Calculated properties

When a neutral Si monovacancy in trigonal niobium disilicide in P3212, trigonal (27-atom supercell) is calculated with r2SCAN (remark: doubtful: the average over energy may be far from the value at the Fermi level itself, and can even change the other way), the DOS near EF (about ±0.4 eV) is 0.323 states/eV per atom.

We ran PBE on rock-salt zirconium nitride and found that its DOS near EF (about ±0.4 eV) is 0.337 states/eV per atom.

We ran PBEsol on tetragonal C2NbTi in P4/nmm, tetragonal ((2,2) superlattice) and found that its DOS near EF (about ±0.4 eV) is 0.298 states/eV per atom.

We ran LDA on N substituting for O (next to 3 Cu and 1 Zn) in trigonal CuO2Zn in P3m1, trigonal (1 in every 18 substituted) and found that its DOS near EF (about ±0.4 eV) is 0.698 states/eV per atom.

When NbSiC2 in P3m1 is calculated with r2SCAN, the DOS near EF (about ±0.4 eV) is 0.201 states/eV per atom.

When monoclinic B2Mo2P2TaW3 in Pm, monoclinic is calculated with LDA, the DOS near EF (about ±0.4 eV) is 0.528 states/eV per atom.

We ran r2SCAN on hexagonal close-packed barium and found that its DOS near EF (about ±0.4 eV) is 1.734 states/eV per atom, its direction-averaged Drude plasma frequency is 2.153 eV, its ab-plane unscreened plasma frequency is 2.165 eV, its Drude plasma frequency for light polarized along c is 2.128 eV, its mean ρ0 × λ over crystal directions is 31.38 10⁻¹⁶ Ω m² and its bulk resistivity × MFP, basal plane is 32.14 10⁻¹⁶ Ω m².

When a neutral Sn-on-Cu antisite in NiAs-type CuSn (32-atom supercell) is calculated with PBE+D3(BJ) (remark: doubtful), the DOS near EF (about ±0.4 eV) is 0.326 states/eV per atom.